Computed values

At the r2SCAN with spin–orbit coupling level, IrAs3 (Im-3) (remark: The undoped crystal's own electrons and holes change the coefficient by 10 μV/K or more up to 10¹⁸ per cm³ at 600 K and up to 10¹⁸ at 900 K, and the second set's often at heavier doping and lower temperature too. Those values hang on the gap, and on giving electrons and holes the same relaxation time. r2SCAN usually makes a gap too narrow. HSE06 gives these bands a gap of 0.78 eV) shows an intrinsic Seebeck coefficient at room temperature with DOS scattering of 629 μV K⁻¹, an intrinsic Seebeck coefficient at 600 K with DOS scattering of 269 μV K⁻¹ and an intrinsic Seebeck coefficient at 900 K with DOS scattering of 161 μV K⁻¹.

According to r2SCAN with spin–orbit coupling, AgSnSeF (P4/nmm, No. 129) (remark: The undoped crystal's own electrons and holes change the coefficient by 10 μV/K or more up to 10¹⁸ per cm³ at 900 K, and the second set's often at heavier doping and lower temperature too. Those values hang on the gap, and on giving electrons and holes the same relaxation time. r2SCAN usually makes a gap too narrow. HSE06 gives these bands a gap of 1.60 eV) has an intrinsic Seebeck coefficient at 600 K with DOS scattering of -493 μV K⁻¹ and an intrinsic Seebeck coefficient at 900 K with DOS scattering of -196 μV K⁻¹.

At the r2SCAN with spin–orbit coupling level, tin disulfide (SnS2) (Fd-3m, No. 227) shows an intrinsic Seebeck coefficient at 900 K with DOS scattering of -845 μV K⁻¹.

At the r2SCAN with spin–orbit coupling level, tantalum dioxide (TaO2) (Pbca, No. 61) (remark: The undoped crystal's own electrons and holes change the coefficient by 10 μV/K or more up to 10²¹ per cm³ at 300 K, up to 10²¹ at 600 K and up to 10²¹ at 900 K, and the second set's often at heavier doping and lower temperature too. Those values, of which some even have their sign reversed, hang on the overlap, and on giving electrons and holes the same relaxation time. r2SCAN can close a real gap) shows an intrinsic Seebeck coefficient at room temperature with DOS scattering of -73 μV K⁻¹, an intrinsic Seebeck coefficient at 600 K with DOS scattering of -78 μV K⁻¹ and an intrinsic Seebeck coefficient at 900 K with DOS scattering of -80 μV K⁻¹.

According to HSE06 with spin–orbit coupling, BeSnP2 (I-42d) has an intrinsic Seebeck coefficient at 900 K with DOS scattering of -28 μV K⁻¹.

According to r2SCAN with spin–orbit coupling, TmIr3B2 (P6/mmm) (remark: The undoped crystal's own electrons and holes change the coefficient by 10 μV/K or more up to 10²¹ per cm³ at 300 K, up to 10²¹ at 600 K and up to 10²¹ at 900 K, and the second set's often at heavier doping and lower temperature too. Those values, of which some even have their sign reversed, hang on the overlap, and on giving electrons and holes the same relaxation time. r2SCAN can close a real gap. In the DFT code and without spin-orbit coupling, HSE06 gives these bands no gap) has an intrinsic Seebeck coefficient at room temperature with DOS scattering of -11 μV K⁻¹, an intrinsic Seebeck coefficient at 600 K with DOS scattering of -16 μV K⁻¹ and an intrinsic Seebeck coefficient at 900 K with DOS scattering of -25 μV K⁻¹.

According to r2SCAN with spin–orbit coupling, Bi3InSe6 (R3m) (remark: The undoped crystal's own electrons and holes change the coefficient by 10 μV/K or more up to 10¹⁸ per cm³ at 300 K, up to 10¹⁹ at 600 K and up to 10²⁰ at 900 K, and the second set's often at heavier doping and lower temperature too. Those values, of which some even have their sign reversed, hang on the gap, and on giving electrons and holes the same relaxation time. r2SCAN usually makes a gap too narrow. HSE06 gives these bands a gap of 0.29 eV) has an intrinsic Seebeck coefficient at room temperature with DOS scattering of -242 μV K⁻¹, an intrinsic Seebeck coefficient at 600 K with DOS scattering of -181 μV K⁻¹ and an intrinsic Seebeck coefficient at 900 K with DOS scattering of -155 μV K⁻¹.

According to HSE06 with spin–orbit coupling, Cu3NbO4 (I-42m, No. 121) has an intrinsic Seebeck coefficient at 900 K with DOS scattering of -724 μV K⁻¹.

At the r2SCAN with spin–orbit coupling level, TaMnFeGe (F-43m, No. 216) (remark: The undoped crystal's own electrons and holes change the coefficient by 10 μV/K or more up to 10¹⁸ per cm³ at 600 K and up to 10¹⁹ at 900 K, and the second set's often at heavier doping and lower temperature too. Those values hang on the gap, and on giving electrons and holes the same relaxation time. HSE06 gives these bands a gap of 1.21 eV) shows an intrinsic Seebeck coefficient at room temperature with DOS scattering of 193 μV K⁻¹, an intrinsic Seebeck coefficient at 600 K with DOS scattering of 281 μV K⁻¹ and an intrinsic Seebeck coefficient at 900 K with DOS scattering of 246 μV K⁻¹.

At the r2SCAN with spin–orbit coupling level, La4Ge3 (I-43d) (remark: The undoped crystal's own electrons and holes change the coefficient by 10 μV/K or more up to 10¹⁹ per cm³ at 300 K, up to 10²⁰ at 600 K and up to 10²⁰ at 900 K, and the second set's often at heavier doping and lower temperature too. Those values, of which some even have their sign reversed, hang on the overlap, and on giving electrons and holes the same relaxation time. r2SCAN can close a real gap. HSE06 gives these bands no gap) shows an intrinsic Seebeck coefficient at room temperature with DOS scattering of 52 μV K⁻¹, an intrinsic Seebeck coefficient at 600 K with DOS scattering of 51 μV K⁻¹ and an intrinsic Seebeck coefficient at 900 K with DOS scattering of 40 μV K⁻¹.

At the HSE06 with spin–orbit coupling level, OsSbTe (P21/c) shows an intrinsic Seebeck coefficient at 900 K with DOS scattering of -41 μV K⁻¹.

According to r2SCAN with spin–orbit coupling, ordered Ba0.5Sr0.5Te (R-3m, No. 166) has an intrinsic Seebeck coefficient at 900 K with DOS scattering of -295 μV K⁻¹.

According to r2SCAN with spin–orbit coupling, BiIn3S4 (Cc) (remark: The undoped crystal's own electrons and holes change the coefficient by 10 μV/K or more up to 10¹⁸ per cm³ at 600 K and up to 10¹⁹ at 900 K, and the second set's often at heavier doping and lower temperature too. Those values, of which some even have their sign reversed, hang on the gap, and on giving electrons and holes the same relaxation time. r2SCAN usually makes a gap too narrow. HSE06 gives these bands a gap of 1.05 eV) has an intrinsic Seebeck coefficient at 600 K with DOS scattering of -665 μV K⁻¹ and an intrinsic Seebeck coefficient at 900 K with DOS scattering of -438 μV K⁻¹.

According to r2SCAN with spin–orbit coupling, Pd5SnSi (P4/mmm, No. 123) (remark: The undoped crystal's own electrons and holes change the coefficient by 10 μV/K or more up to 10²⁰ per cm³ at 300 K, up to 10²¹ at 600 K and up to 10²¹ at 900 K, and the second set's often at heavier doping and lower temperature too. Those values hang on the overlap, and on giving electrons and holes the same relaxation time) has an intrinsic Seebeck coefficient at room temperature with DOS scattering of 8 μV K⁻¹, an intrinsic Seebeck coefficient at 600 K with DOS scattering of 12 μV K⁻¹ and an intrinsic Seebeck coefficient at 900 K with DOS scattering of 14 μV K⁻¹.

According to HSE06 with spin–orbit coupling, perovskite barium zirconium sulfide (Pnma, No. 62) has an intrinsic Seebeck coefficient at 900 K with DOS scattering of -927 μV K⁻¹.

According to r2SCAN with spin–orbit coupling, Li4Sr3Sb4 (Immm, No. 71) (remark: The undoped crystal's own electrons and holes change the coefficient by 10 μV/K or more up to 10²⁰ per cm³ at 300 K, up to 10²¹ at 600 K and up to 10²¹ at 900 K, and the second set's often at heavier doping and lower temperature too. Those values, of which some even have their sign reversed, hang on the overlap, and on giving electrons and holes the same relaxation time. r2SCAN can close a real gap. HSE06 gives these bands no gap) has an intrinsic Seebeck coefficient at room temperature with DOS scattering of -33 μV K⁻¹, an intrinsic Seebeck coefficient at 600 K with DOS scattering of -55 μV K⁻¹ and an intrinsic Seebeck coefficient at 900 K with DOS scattering of -66 μV K⁻¹.